Rb$_2$AgVS$_4$ (Fddd) by DFT-LDA => theoretical energy band gap 1.28 eV
Zn(0001) on Ta2C(01−12) (anti-CdI2 structure) by r2SCAN+rVV10 => W$_{sep}$ 3.03 J m-2, W$_{ad}$ (capped at 2γ_metal) 1.15 J m-2, Young's contact angle 0 deg, interfacial spacing d 1.76 Å
KZnInF6 (P-31c) by r2SCAN+SOC => spin splitting of the valence band 0.00 meV, valence-band linear Rashba/Dresselhaus spin-splitting coefficient 0.00 eV Å, spin splitting Δ$_{CB}$ 0.00 meV, SOC-induced spin-splitting parameter α (conduction band) 0.00 eV Å
C$_{32}$H$_{28}$MnO$_{10}$ (P-1) by r2SCAN+rVV10 => theoretical smallest direct band-gap energy E$_g$,dir 1.46 eV
ScAuIn$_5$ (P4/mmm) by optB88-vdW => N(E) within ~0.2 eV of E$_F$ 0.520 states/eV per atom
Ta$_5$Pt$_3$ (Cmmm) by HSE03 => theoretical energy band gap 0.00 eV
InGa$_2$As$_3$ (Cc), antisite arsenic on the indium sublattice by HSE => ε(2+/+) − E$_v$ 0.46 eV, E$_c$ − ε(2+/+) 0.55 eV, ε(+/0) − E$_v$ 0.79 eV, E$_c$ − ε(+/0) 0.21 eV
Ag$_3$Zn (P6$_3$/mmc) by r²SCAN => rigidity modulus 23.4 GPa, tensile modulus 65.3 GPa, Poisson coefficient 0.40, density ρ 9.81 g/cm³, K 105 GPa, elastic anisotropy (universal index) 1.1
AgCuIn$_2$Te$_4$ (I-42m), hole carriers by HSE06+SOC => thermoelectric power at 600 K and a carrier density of 1e+18 cm⁻³ 516 uV/K, thermoelectric power at 600 K and a carrier density of 1e+19 cm⁻³ 337 uV/K, thermoelectric power at 600 K and a carrier density of 1e+20 cm⁻³ 159 uV/K, thermoelectric power at 600 K and a carrier density of 1e+21 cm⁻³ 55 uV/K
Hf3ZrZn8 (P3m1) by r²SCAN => atomic volume 16.2 Å^3/atom
LuCuSeS (P3m1) by r2SCAN shifted to the HSE06 gap => theoretical optical absorption onset relative to E$_g$ 0.53 eV, energy at which direct absorption first reaches 10 per micrometre 3.13 eV, direct absorption coefficient at 589 nm 0.00 per μm, theoretical maximum power conversion efficiency of a 0.5 μm thick solar cell from direct absorption 5.6 %
Ba$_2$AuAl$_7$ (P-4m2) by r²SCAN => N(E$_F$) with SOC 0.35 per eV per atom